Crystal & Symmetry & System & Functional & Remark & Result \\
\hline
metacinnabar (HgS) & - & electrons as charge carriers & HSE06 with spin–orbit coupling & - & peak thermoelectric power factor per relaxation time at 300 K 0.77 ×10¹⁰ W/(m K² s); peak thermoelectric power factor per relaxation time at 600 K 2.2 ×10¹⁰ W/(m K² s); peak thermoelectric power factor per relaxation time at 900 K 4.3 ×10¹⁰ W/(m K² s) \\
Rb2Si4O9 & P63/m & at 300 K & r²SCAN & - & frequency at 50% cumulative lattice thermal conductivity 72 cm⁻¹; frequency at 90% cumulative lattice thermal conductivity 382 cm⁻¹ \\
ZrCu4Al & F-43m & Sn substituting for Al, 1 in 4 & GGA-PBEsol & - & substitution energy E_sub 0.59 eV \\
Ba3InP & C2/m & - & r²SCAN+rVV10 & - & theoretical density 4.49 g/cc \\
TiV5 & Cmmm & - & MEAM (force field) & without LO-TO splitting & highest optical phonon frequency at Γ 408 cm⁻¹ \\
a-O60Y40 & - & point defect Ag_i & HSE & this method missed its lab check; a learned potential made the glass; only 2 of 5 sites gave a value & trap level σ over sites (vertical transition +1 → 0, energies from E_v) 0.50 eV \\
Sc6Fe2Rh intermetallic & Immm & - & r²SCAN & - & V/N 19.4 Å3/atom \\
Mg3In2Ga2 & C2/m & - & r²SCAN & - & number of 4p electrons per gallium atom in filled states 2.6; occupied Ga 4p band center relative to the Fermi level -3.11 eV \\
barium strontium tantalum oxide Ba3SrTa2O9 & P-3m1 & +2.4% biaxial strain in the (10-10) plane & HISS & - & wavenumber of the lowest-lying optical phonon at the Brillouin zone centre (negative if imaginary) -87.03 cm⁻¹ \\
tin sulfide Sn5S6 & C2/m & - & r²SCAN+rVV10 & - & elastic tensor component C44 34.1 GPa; elastic tensor component C55 32.8 GPa; elastic tensor component C66 22.6 GPa; elastic tensor component C15 -16.7 GPa; elastic tensor component C25 12.1 GPa; elastic tensor component C35 -7.9 GPa \\
CoPt3 & P-6m2 & - & r²SCAN & - & Co 3d projected DOS at the Fermi level (states/eV per Co atom) 1.43; Pt 5d projected DOS at the Fermi level (states/eV per Pt atom) 0.74 \\
Pt5Cu4Ga & P4/mmm & - & r²SCAN & - & mean imaginary part of the interband dielectric function from 800 to 2500 nm 31 \\
amorphous B53Mg47 oxynitride with 29% N & - & - & r²SCAN+rVV10 & a learned potential made the glass & ion-clamped dielectric constant 2.87; static dielectric constant ε_0 7.55 \\
Ho2Au2In intermetallic & P4/mbm & - & r²SCAN & - & elastic tensor component C11 134 GPa; elastic tensor component C12 76.3 GPa; elastic tensor component C13 76.2 GPa; elastic tensor component C33 118 GPa; elastic tensor component C44 48.4 GPa; elastic tensor component C66 42.5 GPa \\
Sr3P6O6N8 & P-3 & at 600 K & r²SCAN & - & phonon frequency below which 50% of the heat is carried for a grain size of 100 nm 112 cm⁻¹; phonon frequency below which 90% of the heat is carried for a grain size of 100 nm 700 cm⁻¹ \\
Au2AlAsS4 & P1 & - & MACE-MPA-0+D3(BJ) (machine-learned potential) & - & heat of formation -0.30 eV/atom \\